DFT results

We ran DFT (r2SCAN) on PbFCl-type EuOCl (P4/nmm) and found that its transport spin polarisation is 100 %. We ran DFT (r2SCAN) on Eu2 O7 Ta2 (Cmcm, orthorhombic) and found that its transport spin polarisation is -48 %.